First-principles data

| Formula | Symmetry | Functional | Result | measured |
|---|---|---|---|---|
| intermetallic YNi2Al3 | P6/mmm | r2SCAN | mean phonon frequency (Y) 138 cm-1; mean phonon frequency (Ni) 178 cm-1; mean phonon frequency (Al) 283 cm-1 | - |
| Y4SnTe4 (yttrium tin telluride) | C2/m | r²SCAN+rVV10 | mean phonon frequency (Y) 130 cm-1; mean phonon frequency (Sn) 125 cm-1; mean phonon frequency (Te) 100 cm-1 | - |
| Cs2KMnF6 (cesium potassium manganese fluoride) | I4/mmm | r²SCAN+U | mean phonon frequency (Cs) 62 cm-1; mean phonon frequency (K) 157 cm-1; mean phonon frequency (Mn) 303 cm-1; mean phonon frequency (F) 237 cm-1 | - |
| Ag2In2TeS3 | C2 | r²SCAN+rVV10 | mean phonon frequency (Ag) 69 cm-1; mean phonon frequency (In) 121 cm-1; mean phonon frequency (Te) 112 cm-1; mean phonon frequency (S) 245 cm-1 | - |
| Zn2Sn2Sb3P | C2 | r²SCAN+rVV10 | mean phonon frequency (Zn) 143 cm-1; mean phonon frequency (Sn) 129 cm-1; mean phonon frequency (Sb) 124 cm-1; mean phonon frequency (P) 281 cm-1 | - |
| Hg4BeSe5 (mercury beryllium selenide) | I-4 | r²SCAN+rVV10 | mean phonon frequency 141 cm-1; Debye temperature of the mean phonon frequency 271 K; widest phonon gap 236 cm-1; zero point energy 26.3 meV/atom; isochoric specific heat at 298 K 0.195 J/(g K) | - |
| Ca2PdO4 (calcium palladium oxide) | Pbam | r2SCAN | mean phonon frequency (Ca) 242 cm-1; mean phonon frequency (Pd) 250 cm-1; mean phonon frequency (O) 425 cm-1 | - |
| Mn2C (manganese carbide) | Pnnm | r2SCAN | mean phonon frequency (Mn) 232 cm-1; mean phonon frequency (C) 557 cm-1 | - |
| BiCuO3 (bismuth copper oxide) | P2_1/c | r2SCAN | mean phonon frequency (Bi) 102 cm-1; mean phonon frequency (Cu) 277 cm-1; mean phonon frequency (O) 414 cm-1 | - |
| Cs2KRhF6 (cesium potassium rhodium fluoride) | Fm-3m | r2SCAN | mean phonon frequency (Cs) 61 cm-1; mean phonon frequency (K) 163 cm-1; mean phonon frequency (Rh) 252 cm-1; mean phonon frequency (F) 267 cm-1 | - |
| hexagonal WSi2 | P6222 | r2SCAN | mean phonon frequency 277 cm-1; Debye temperature of the mean phonon frequency 532 K; widest phonon gap 0 cm-1; zero point energy 51.6 meV/atom; isochoric specific heat at 298 K 0.265 J/(g K) | WSi2 (I4/mmm): Debye temperature = 715 K |
| Pb2Ti4O9F2 | C2/m | r2SCAN | mean phonon frequency (Pb) 68 cm-1; mean phonon frequency (Ti) 313 cm-1; mean phonon frequency (O) 414 cm-1; mean phonon frequency (F) 237 cm-1 | - |
| AgPt2Se3 (silver platinum selenide) | P-3m1 | r2SCAN | mean phonon frequency (Ag) 83 cm-1; mean phonon frequency (Pt) 129 cm-1; mean phonon frequency (Se) 174 cm-1 | - |
| Mg7NiO8 | P4/mmm | r²SCAN+U | mean phonon frequency (Mg) 351 cm-1; mean phonon frequency (Ni) 232 cm-1; mean phonon frequency (O) 448 cm-1 | - |
| CH5B9Br5Cs | P4/nmm | r²SCAN+rVV10 | mean phonon frequency (Cs) 45 cm-1; mean phonon frequency (B) 707 cm-1; mean phonon frequency (C) 803 cm-1; mean phonon frequency (H) 1429 cm-1; mean phonon frequency (Br) 109 cm-1 | - |
| Bi2Cu5B4O14 | P-1 | r2SCAN | mean phonon frequency (Bi) 107 cm-1; mean phonon frequency (Cu) 212 cm-1; mean phonon frequency (B) 891 cm-1; mean phonon frequency (O) 489 cm-1 | - |